Computed values

CaMgPb₂P₄ (I4̄, No. 82) | PET-MAD-S 1.6+D3(BJ) (machine-learned potential) | lowest optical phonon at the zone centre (negative if imaginary): 62.01 cm⁻¹